NbRu$_{3}$Ge$_{2}$ in P4/mmm was studied in DFT-r2SCAN, where its formation enthalpy equals -0.25 eV atom⁻¹.
In experiments on Cr2Al (I4/mmm), the formation enthalpy is -32.7 kJ/mol (C11). MoSi2-type Cr$_{2}$Al was studied in PET-OMat-S (machine-learned potential), where its formation enthalpy equals -0.13 eV atom⁻¹.